Bi1 Cu2 La1 O2 Se2 in #99, O_{Se} defect, 1b site (0.5, 0.5, 0.82), under growth conditions most favorable to the defect by r2SCAN with HSE06 band edges → defect formation energy of the 0 charge state for E_F at the valence band edge 1.22 eV, defect formation energy of the -1 charge state for E_F at the valence band edge 3.07 eV, defect formation energy of the -2 charge state for E_F at the valence band edge 4.03 eV
ordered In0.75Ga0.25N in #8, H_{i} defect, growth conditions giving the lowest defect formation energy by r2SCAN with HSE06 band edges → defect formation energy of the +1 charge state for E_F at the valence band edge -0.13 eV, defect formation energy of the 0 charge state for E_F at the valence band edge 0.87 eV
Ca3Al2As4 (calcium aluminum arsenide) in #15, V_{Ca} defect, 8f (0.12, 0.37, 0.98), growth conditions giving the lowest defect formation energy by r2SCAN with HSE06 band edges → defect formation energy of the 0 charge state for E_F at the valence band edge 1.91 eV, defect formation energy of the -1 charge state for E_F at the valence band edge 1.92 eV, defect formation energy of the -2 charge state for E_F at the valence band edge 1.98 eV
Al1 Cu1 P2 Se6 in #146, V_{P} defect, lattice site 3a (0 0 0.78), growth environment most favourable for its incorporation by r2SCAN+rVV10 with HSE06 band edges → defect formation energy of the +1 charge state for E_F at the valence band edge 0.37 eV, defect formation energy of the -2 charge state for E_F at the valence band edge 4.50 eV
Cd4 O1 S3 in #31, Cd_{S} defect, lattice site 2a (0 0.15 0.61), growth environment most favourable for its incorporation by r2SCAN with HSE06 band edges (remark: further charges may be stable) → defect formation energy of the +2 charge state for E_F at the valence band edge -1.43 eV
Cu4 P8 Si1 in #88, C_{P} defect, 16f (0.15, 0.48, 0.1), growth conditions giving the lowest defect formation energy by r2SCAN with HSE06 band edges → defect formation energy of the 0 charge state for E_F at the valence band edge 2.42 eV, defect formation energy of the -1 charge state for E_F at the valence band edge 2.49 eV
ordered MgSe0.2S0.8 in #139, H_{i} defect, growth conditions giving the lowest defect formation energy by r2SCAN with HSE06 band edges → defect formation energy of the +1 charge state for E_F at the valence band edge 0.19 eV, defect formation energy of the -1 charge state for E_F at the valence band edge 5.66 eV
rutile MgF2, O_{F} defect, growth conditions giving the lowest defect formation energy by r2SCAN with HSE06 band edges → defect formation energy of the +3 charge state for E_F at the valence band edge 0.14 eV, defect formation energy of the +2 charge state for E_F at the valence band edge 0.21 eV, defect formation energy of the 0 charge state for E_F at the valence band edge 1.57 eV, defect formation energy of the -1 charge state for E_F at the valence band edge 6.73 eV
ordered Ba0.25Sr0.75F2 in #221, Ba_{Sr} defect, growth conditions giving the lowest defect formation energy by r2SCAN with HSE06 band edges → defect formation energy of the 0 charge state for E_F at the valence band edge 0.25 eV, defect formation energy of the -1 charge state for E_F at the valence band edge 8.77 eV
rock-salt PbSe in #225, V_{Pb} defect, growth conditions giving the lowest defect formation energy by r2SCAN+rVV10 with HSE06 band edges → defect formation energy of the 0 charge state for E_F at the valence band edge 0.62 eV, defect formation energy of the -1 charge state for E_F at the valence band edge 0.62 eV, defect formation energy of the -2 charge state for E_F at the valence band edge 0.62 eV
orthorhombic Zr2WO4(PO4)2, O_{i} defect, growth conditions giving the lowest defect formation energy by r2SCAN with HSE06 band edges → defect formation energy of the +2 charge state for E_F at the valence band edge 1.78 eV, defect formation energy of the +1 charge state for E_F at the valence band edge 1.42 eV, defect formation energy of the 0 charge state for E_F at the valence band edge 2.58 eV, defect formation energy of the -1 charge state for E_F at the valence band edge 5.25 eV, defect formation energy of the -2 charge state for E_F at the valence band edge 8.21 eV
Cl1 Hg2 P3 in #15, H_{i} defect, growth conditions giving the lowest defect formation energy by r2SCAN with HSE06 band edges → defect formation energy of the +1 charge state for E_F at the valence band edge 0.12 eV, defect formation energy of the -1 charge state for E_F at the valence band edge 3.09 eV
Ir2S3 (iridium sulfide) in #60, Cl_{S} defect, Wyckoff position 8d at (0.15, 0.11, 0.39), chemical potential limit that minimizes the defect formation energy by r2SCAN with HSE06 band edges (remark: further charges may be stable) → defect formation energy of the +1 charge state for E_F at the valence band edge 0.91 eV, defect formation energy of the 0 charge state for E_F at the valence band edge 2.53 eV
ferroelectric LiTaO3, N_{i} defect, growth conditions giving the lowest defect formation energy by r2SCAN with HSE06 band edges → defect formation energy of the -3 charge state for E_F at the valence band edge 16.82 eV
FeSi4As4 in P1, interstitial H, in the growth that favours it most by r2SCAN with HSE06 band edges → defect formation energy of the +1 charge state for E_F at the valence band edge 0.08 eV, defect formation energy of the -1 charge state for E_F at the valence band edge 2.99 eV
La2Hf2O7 pyrochlore, Hf_{i} defect, growth conditions giving the lowest defect formation energy by r2SCAN with HSE06 band edges (remark: further charges may be stable) → defect formation energy of the -2 charge state for E_F at the valence band edge 14.58 eV
reidite (ZrSiO4) in I41/a, N on O's site, in the growth that favours it most by r2SCAN with HSE06 band edges (remark: further charges may be stable) → defect formation energy of the +3 charge state for E_F at the valence band edge -1.28 eV, defect formation energy of the +1 charge state for E_F at the valence band edge 0.94 eV, defect formation energy of the 0 charge state for E_F at the valence band edge 2.24 eV, defect formation energy of the -1 charge state for E_F at the valence band edge 4.80 eV
ZnRhF5 (zinc rhodium fluoride) in #15, Al_{Zn} defect, growth conditions giving the lowest defect formation energy by r2SCAN with HSE06 band edges (remark: further charges may be stable) → defect formation energy of the +1 charge state for E_F at the valence band edge -0.71 eV, defect formation energy of the 0 charge state for E_F at the valence band edge 1.27 eV
Fe1 P4 Si4 in #1, O_{P} defect, lattice site 1a (0.76 0.64 0.56), growth environment most favourable for its incorporation by r2SCAN with HSE06 band edges → defect formation energy of the +1 charge state for E_F at the valence band edge 1.45 eV, defect formation energy of the 0 charge state for E_F at the valence band edge 2.84 eV, defect formation energy of the -1 charge state for E_F at the valence band edge 4.36 eV
Sr6Pd5O15 (strontium palladium oxide) in #5, N_{O} defect, Wyckoff position 2b (0, 0.32, 0.5), chemical potentials fixed by the host's decomposition products by r2SCAN with HSE06 band edges → defect formation energy of the +1 charge state for E_F at the valence band edge 4.34 eV, defect formation energy of the 0 charge state for E_F at the valence band edge 4.35 eV, defect formation energy of the -1 charge state for E_F at the valence band edge 5.64 eV
GaAlN2 in P3m1, Ga on Al's site, in the growth that favours it most by r2SCAN with HSE06 band edges → defect formation energy of the 0 charge state for E_F at the valence band edge 0.05 eV
ScWN3 in R3c, Mn on Sc's site, in equilibrium with the phases into which the crystal would decompose by r2SCAN with HSE06 band edges → defect formation energy of the +5 charge state for E_F at the valence band edge -3.65 eV, defect formation energy of the +3 charge state for E_F at the valence band edge -2.25 eV, defect formation energy of the +2 charge state for E_F at the valence band edge -1.63 eV, defect formation energy of the -1 charge state for E_F at the valence band edge 2.29 eV
Au1 Ba1 La1 S2 Se1 in #63, V_{Ba} defect, growth conditions giving the lowest defect formation energy by r2SCAN+rVV10 with HSE06 band edges → defect formation energy of the +2 charge state for E_F at the valence band edge 2.34 eV, defect formation energy of the -1 charge state for E_F at the valence band edge 2.50 eV, defect formation energy of the -2 charge state for E_F at the valence band edge 2.89 eV
Mg1 O6 P2 in #15, Al_{Mg} defect, Wyckoff position 4c at (0.25, 0.25, 0), growth conditions giving the defect its lowest formation energy by r2SCAN with HSE06 band edges (remark: further charges may be stable) → defect formation energy of the +1 charge state for E_F at the valence band edge -3.15 eV